| Formula | Symmetry | Method | Remark | Result |
|---|---|---|---|---|
| ThCr2Si2-type Ir2NdSi2 | - | DFT (r2SCAN) | 4f moments left out | magnetic moment 0.00 μB/formula unit |
| SnHgSr | No. 186 | DFT (r2SCAN) | - | magnetic moment 0.00 μB/formula unit |
| In2GaAlAs4 | Pc | DFT (r2SCAN) | - | total spin moment 0.00 μB/formula unit |
| Sc2YCeO6 | No. 31 | r2SCAN+U | the magnetic order is undecided | total spin moment per formula unit 0.00 μB |
| NpNaRb2Se4 | No. 10 | r2SCAN+rVV10 | - | magnetic moment 0.00 μB/formula unit |
| PdTa2 | No. 69 | r2SCAN+rVV10 | - | total spin moment per formula unit 0.00 μB |
| iron(II) tungstate (FeWO4) | No. 2 | r2SCAN+U | - | total spin moment per formula unit 0.00 μB |
| GaInCaO4 | No. 91 | DFT (r2SCAN) | - | magnetic moment 0.00 μB/formula unit |
| ZrTaNi6 | P-6m2 | DFT (r2SCAN) | - | total magnetic moment 0.00 μB/formula unit |
| ZrTa4S | P4/nmm | DFT (r2SCAN) | - | total magnetic moment 0.00 μB/formula unit |
| FeAc2NaSe6 | No. 225 | hybrid DFT (HSE06) | another spin order may be lower | magnetic moment per formula unit 3.23 μB |
| NbTaTl2Se4 | No. 187 | DFT (r2SCAN) | - | M_tot 0.00 μB per formula unit |
| Tl2ZnNp3O12 | C2/m | DFT (r2SCAN) | - | magnetic moment per formula unit 1.00 μB |
| Zn3MgCa2 | No. 166 | r2SCAN+rVV10 | - | net moment per formula unit 0.00 μB |
| Al2Ga3Fe5 | No. 12 | DFT (PBE) | another spin order may be lower | total magnetic moment per formula unit 8.73 μB |
| Mn7Ba3O10 | No. 59 | r2SCAN+U | - | magnetic moment 0.00 μB/formula unit |
| silver monoxide (AgO) | No. 148 | DFT (r2SCAN) | the magnetic order is undecided | magnetic moment per formula unit 0.05 μB |
| ScCrFe | C2/m | DFT (r2SCAN) | - | M_tot 1.64 μB per formula unit |
| MnPd5P | P4/mmm | DFT (r2SCAN) | - | total magnetic moment per formula unit 4.63 μB |
| CuCo2Hf | No. 123 | r2SCAN+rVV10 | - | M_tot 0.87 μB per formula unit |
| Cu3Pt2Ti4 | No. 164 | DFT (r2SCAN) | - | total magnetic moment 0.00 μB/formula unit |
| AlHfFe2 | No. 225 | DFT (r2SCAN) | - | total spin moment 0.00 μB per formula unit |
| Nb4MoB5 | Cmcm | DFT (PBE) | - | magnetic moment 0.00 μB per formula unit |
| ZnPt2 | No. 51 | DFT (r2SCAN) | - | magnetic moment 0.00 μB per formula unit |